Within HISS, Hf4NbVC6 (space group C2/m) is found to have a unit cell volume of 275.7 Å³ and a number of atoms in the cell of 24.
LiNb7O12 (space group #14) was studied in r²SCAN, where its cell volume V equals 1011 Å³ and its number of atoms in the cell equals 80.
Within r²SCAN+rVV10, Ag2MgGeSe4 (space group #111) is found to have a unit cell volume of 203.6 Å³, a number of atoms in the cell of 8 and a volume per atom of 25.45 Å³.
Within r²SCAN, Ti2AlO (space group #194) is found to have a volume of the unit cell (8 atoms) of 102.4 Å³.
Within r²SCAN+D3(BJ), In7GaTe3Se5 (space group #156) is found to have a unit cell volume of 501.2 Å³, a number of formula units Z of 1 and a volume per atom of 31.33 Å³.
Within r²SCAN+rVV10, CsCuZrTe3 (space group P21/m) is found to have a unit cell volume of 397.3 Å³ and a number of formula units Z of 2.
Within LDA, ordered Cd0.125Zn0.875 (space group #225) is found to have a unit cell volume (32 atoms) of 449.5 Å³.
Within r²SCAN, TaCu2 (space group #71) is found to have a unit cell volume (Z = 2) of 82.20 Å³.
SnGe7C4 (space group Cm) was studied in PBE, where its conventional cell volume equals 394.4 Å³ and its number of formula units Z equals 2.
Within PBE, cubic La2O3 (space group #206) is found to have a cell volume V (Z = 16) of 1489 Å³.
MgLaTiO4 (space group #107) was studied in SevenNet-0 (machine-learned potential), where its unit cell volume (14 atoms) equals 181.7 Å³ and its volume per atom equals 12.98 Å³.
SiF4 (space group #217) was studied in r²SCAN+D3(BJ) (remark: doubtful: two programs disagree under rVV10), where its unit-cell volume (Z = 2) equals 148.3 Å³.